Au<sub>3</sub>Ba<sub>2</sub>In<sub>6</sub> (P-62m, no. 189) | r²SCAN | EFG tensor eigenvalue V<sub>zz</sub> for Ba: -2.44 ×10²¹ V/m² | EFG asymmetry (Ba): 0.00 | modulus of the barium nuclear quadrupole coupling e²Qq/h: 13.9 MHz | maximum barium nuclear quadrupole resonance (NQR) frequency: 6.95 MHz